Q: What does r2SCAN give for intermetallic HfFe4Al8 (I4/mmm)?
A: The magnetisation is 0.40 T and the spin polarisation at Fermi level is -12 %.

Task: estimate the r2SCAN result for intermetallic Ti5Co (P6_3/mmc).
Answer: magnetisation 0.013 T and spin polarisation at Fermi level 0.0 %

Task: estimate the r2SCAN+rVV10 result for Cl4Cs2F2Pu (C2/m).
Answer: magnetisation 0.18 T

Q: What does r2SCAN+U+rVV10 give for Fe3(PO4)(OH)6·3H2O (C2/m) (remark: the magnetic order is undecided)?
A: The magnetisation is 0.00 T and the lead of parallel spins over the best other order is -87 meV per magnetic atom.

Q: What does r2SCAN+U give for LiUCl4 (I41/a)?
A: The magnetisation is 0.24 T.

Task: estimate the r2SCAN+U result for Cr2PaTiO8 (I-4m2).
Answer: magnetisation 0.41 T

Task: estimate the r2SCAN+U result for the bismuth cobalt rhodium oxide BiCoRhO6 (P312).
Answer: magnetisation 0.16 T and spin polarisation at Fermi level -52 %

Task: estimate the r2SCAN result for intermetallic La4Ag3In2 (C2/m).
Answer: magnetisation 0.043 T and spin polarisation at Fermi level 32 %